Calculated properties

At the r2SCAN+rVV10 level, Ag2 Na1 P1 Se4 (space group No. 121) shows a minimum phosphorus–selenium bond distance d_min of 2.22 angstrom, a minimum silver–selenium bond distance d_min of 2.63 angstrom and a minimum sodium–selenium bond distance d_min of 3.18 angstrom.
At the MACE-MPA-0+D3(BJ) (machine-learned potential) level, Ag1 Ba2 Lu1 O4 (space group No. 123) shows a min. optical phonon freq. at Γ (imag. as negative) of 49.94 cm-1.
At the r2SCAN+rVV10 level, Cd1 Mg2 Te3(110) surface (space group No. 131) shows a surface energy per unit area of 0.3 J/m².
According to r²SCAN, Pt1 Y1 Zn1 (space group No. 62) (remark: metallic, and in good metals electrons carry most of the heat) has a ratio of bulk modulus to shear modulus of 3.78, a longitudinal wave velocity of 3.92 km/s, a transverse speed of sound of 1.73 km/s, an average acoustic velocity of 1.96 km/s, a Debye temperature (ΘD) of 217 K and a theoretical minimum κL of 0.57 W/m-K.
At the r2SCAN+rVV10 level, Ag1 Bi2 S6 Sb1 (space group No. 146) shows a ratio of bulk modulus to shear modulus of 3.56, a longitudinal wave velocity of 3.31 km/s, a transverse speed of sound of 1.50 km/s, an average acoustic velocity of 1.69 km/s, a Debye temperature (ΘD) of 174 K and a theoretical minimum κL of 0.42 W/m-K.
At the r²SCAN level, Ir5 Sb5 Ta4 (space group No. 82) (T/K = 600) shows a phonon frequency at 50% of cumulative κ_lat (grain size 100 nm) of 63 cm-1 and a phonon frequency at 90% of cumulative κ_lat (grain size 100 nm) of 133 cm-1.
According to r²SCAN, Al2 Ba1 Mg2 N4 (space group No. 8) (remark: signs depend on the cell's orientation) has an electro-optic tensor element r13 of 0.48 pm/V, an electro-optic tensor element r51 of 0.40 pm/V, an electro-optic tensor element r23 of 0.22 pm/V and an electro-optic tensor element r42 of 0.11 pm/V.
At the HSE06 + spin-orbit coupling level, mobile electrons in O8 Si1 Sn6 (space group No. 216) shows a highest power factor normalised by the relaxation time at 300 K of 11 ×10¹⁰ W/(m K² s), a highest power factor normalised by the relaxation time at 600 K of 28 ×10¹⁰ W/(m K² s) and a highest power factor normalised by the relaxation time at 900 K of 41 ×10¹⁰ W/(m K² s).
At the r²SCAN level, In3 Sc1 Y5 (space group No. 189) shows a C11 of 103 GPa, a C12 of 56.0 GPa, a C13 of 24.3 GPa, a C33 of 108 GPa and a C44 of 35.5 GPa.
According to r²SCAN, Mo3 Pt1 Ta4 (space group No. 47) has a minimum tantalum–molybdenum bond distance d_min of 2.72 angstrom and a minimum tantalum–platinum bond distance d_min of 2.79 angstrom.
According to HSE06, Ag1 Cl6 Mo1 Rb1 (space group No. 149) has a calculated band gap Eg of 1.1 eV.
According to r2SCAN+rVV10, C18H28FeN14O2Se2 (space group No. 2) has a V/N of 10 Å³/atom.
At the r2SCAN+U+rVV10 level, Cl9 Rb3 W2(10-10) surface (space group No. 194) (terminated by a half-occupied layer of RbCl, with 2 Cl beneath) shows a shift of the outer Rb atoms toward the vacuum, relative to the slab midplane of -0.24 angstrom and a shift of the outer Cl atoms toward the vacuum, relative to the slab midplane of 0.00 angstrom.
According to HSE06, P3 Pt7 Sr2 Ta1 (space group No. 119) has a calculated band gap Eg of 0.0 eV.
According to HSE06, Ca1 O6 V2 (space group No. 31) has a V/N of 13 Å³/atom.
According to HSE06, Ga1 Hf1 Ru2 (space group No. 123) has a formation energy per atom of -0.8 eV atom⁻¹.